{"compound": "Fe4Si3Ge", "space_group": "Im-3m, #229", "method": "LDA", "remark": "doubtful: it includes the strain energy of another functional's geometry", "energy of mixing ΔE_mix (reference states: FeSi and FeGe, both in space group Pm-3m) [meV per atom]": 30.08}